First-principles data

crystal  symmetry  method  Re εr at 633 nm wavelength  imaginary permittivity ε″ at 633 nm
La2PdGe  Amm2  r²SCAN  1.2  15
Ba2Pd6GaBi  C2/m  r²SCAN  2.7  19